Calculated properties

Q: What does PET-MAD-S 1.6 (machine-learned potential) give for NiAs-type PtSb?
A: The unit cell volume (4 atoms) is 83.65 Å³.

Q: What does r2SCAN+rVV10 give for triclinic NaI·2H₂O in P1̄?
A: The unit cell volume is 236.6 Å³ and the number of atoms in the cell is 16.

Task: estimate the r²SCAN result for NaCa3GaSb2Te2 in P21/c.
Answer: unit cell volume 1096 Å³, number of formula units Z 4 and volume per atom 30.45 Å³

Q: What does r2SCAN+rVV10 give for monoclinic CaHBO₃ in P2₁?
A: The unit cell volume is 126.4 Å³ and the number of atoms in the cell is 12.

Task: estimate the r2SCAN+U result for monoclinic CuMnBr₄ in P2/m.
Answer: unit cell volume (Z = 1) 159.8 Å³

Task: estimate the vdW-DF2 result for orthorhombic Li₇Cu in Fmmm.
Answer: volume of the conventional unit cell 548.6 Å³ and number of atoms in the cell 32

Task: estimate the SevenNet-l3i5 (machine-learned potential) result for triclinic ZnLuGaSeTe₃ in P1.
Answer: cell volume V (7 atoms) 231.7 Å³ and volume per atom 33.09 Å³

Q: What does HSE06 give for tetragonal Ca₂Ge₇O₁₆ in P4̄b2?
A: The unit cell volume (Z = 2) is 603.0 Å³ and the volume per atom is 12.06 Å³.

Q: What does OFR2 give for tetragonal YIrNiP₂ in I4̄m2?
A: The conventional cell volume is 148.4 Å³, the number of atoms in the cell is 10 and the volume per atom is 14.84 Å³.

Task: estimate the r2SCAN0 result for tetragonal Cs₄Re₂O₉ in P4/n.
Answer: cell volume (Z = 2) 843.3 Å³

Task: estimate the GGA-PBEsol result for trigonal Li₂ScO₂F in P3̄m1.
Answer: volume of the conventional unit cell (6 atoms) 57.38 Å³

Task: estimate the r2SCAN+D3(BJ) result for monoclinic Gd₂In₂Se₅S in Cm.
Answer: unit-cell volume 569.4 Å³ and number of atoms in the cell 20

Q: What does GGA-PBEsol give for FeB-type HfSi?
A: The unit cell volume (8 atoms) is 134.2 Å³.

Q: What does r²SCAN give for monoclinic Ag₃TlGa₂Se₆ in C2/m?
A: The unit cell volume is 514.2 Å³, the number of atoms in the cell is 24 and the volume per atom is 21.42 Å³.

Task: estimate the r²SCAN result for tetragonal Y₃CuZn₂ in P4/mmm.
Answer: cell volume V (6 atoms) 132.0 Å³ and volume per atom 22.01 Å³

Task: estimate the r²SCAN result for tetragonal Hf₃TaFe₄ in P4/mmm.
Answer: conventional cell volume 120.5 Å³ and number of formula units Z 1

Q: What does GGA-PBEsol give for rhombohedral NaTaN₂ in R3̄m?
A: The volume of the conventional unit cell (hexagonal axes) is 141.8 Å³ and the number of atoms in the cell is 12.

Task: estimate the GGA-PBEsol result for trigonal TaNbW₄ in P3̄m1.
Answer: cell volume 97.14 Å³, number of formula units Z 1 and volume per atom 16.19 Å³

Q: What does PBE+D3(BJ) give for trigonal NbSbI in P3m1?
A: The unit cell volume (Z = 1) is 75.93 Å³.

Task: estimate the r²SCAN result for trigonal Sb₅AlN₃P₃ in P3m1.
Answer: unit cell volume 300.0 Å³ and number of atoms in the cell 12

Task: estimate the GGA-PBEsol result for Cr3Fe in Cmcm.
Answer: unit-cell volume 175.2 Å³ and number of atoms in the cell 16

Q: What does r²SCAN give for Co4Al5Si in C2/m?
A: The cell volume (20 atoms) is 260.0 Å³.

Q: What does LDA give for monoclinic Al₂PCl₂Br in P2/m?
A: The unit cell volume (12 atoms) is 297.1 Å³.

Q: What does r²SCAN give for trigonal TlScMo₂O₈ in P3̄m1?
A: The volume of the conventional unit cell is 217.3 Å³ and the number of formula units Z is 1.

Task: estimate the GGA-PBEsol result for Sc6Se3Te2O in C2/m.
Answer: cell volume V 475.9 Å³ and number of atoms in the cell 24

Q: What does PET-OMAD-S+D3(BJ) (machine-learned potential) give for Cs2TeCl3Br3 in R3m?
A: The unit-cell volume (hexagonal axes) is 839.0 Å³, the number of formula units Z is 3 and the volume per atom is 31.07 Å³.

Task: estimate the r²SCAN result for tetragonal Fe₂Pt₉Cu in P4/mmm.
Answer: volume of the conventional unit cell (Z = 1) 175.1 Å³ and volume per atom 14.59 Å³

Task: estimate the PET-MAD-S 1.6 (machine-learned potential) result for monoclinic Ga₂F₃ in C2/m.
Answer: unit cell volume (20 atoms) 285.8 Å³ and volume per atom 14.29 Å³

Task: estimate the WC result for cubic Sr₃CaO₄ in Pm3̄m.
Answer: unit cell volume 129.3 Å³, number of formula units Z 1 and volume per atom 16.16 Å³

Task: estimate the r2SCAN+rVV10 result for triclinic Fe₂Ga₂Te₅ in P1̄.
Answer: unit cell volume (Z = 4) 1034 Å³

Q: What does r²SCAN give for orthorhombic Dy₂ReB₆ in Pbam?
A: The unit cell volume is 388.4 Å³ and the number of atoms in the cell is 36.

Task: estimate the GGA-PBEsol result for tetragonal RbBaAgVSe₄ in I4̄.
Answer: unit cell volume (16 atoms) 460.9 Å³ and volume per atom 28.80 Å³